Crystal	Symmetry	Case	Theory	Electronic heat capacity coefficient γ [mJ/(mol K²)]
CoCuAl	I4mm	-	PBEsol+DMFT	4.083
Ru₂CoAg	P3m1	-	PBEsol+DMFT	26.416
YRh₂Sn	I4/mmm	(100)-oriented surface, d_slab = 4.5 Å	PBEsol+DMFT	3.956
V₃HgN₂	P6₃/mmc	-	PBEsol+DMFT	12.630
ZrTiGe₂Te₂	P4mm	-	PBEsol+DMFT	3.036
TaPt2Si3	-	(010) film, about 9 Å thick (on the ordered crystal's own axes), with Ti for the outermost Ta	PBEsol+DMFT	7.614
CoNiCu₂	P3m1	-	PBEsol+DMFT	44.52
Ru₂Co	P3̄m1	(0001)-oriented surface, d_slab = 18.9 Å	PBEsol+DMFT	17.868
VPtSe₄	C2/m	nanosheet, 2-layer	PBEsol+DMFT	33.996
SrCr₂C₂	I4/mmm	(001) in-plane biaxial strain of +0.5%	PBEsol+DMFT	20.730
Ru₅Pt₄	I4/mmm	+1% uniaxial deformation along [110]	PBEsol+DMFT	21.726
VPt₄SSe₉	P3m1	-	PBEsol+DMFT	79.03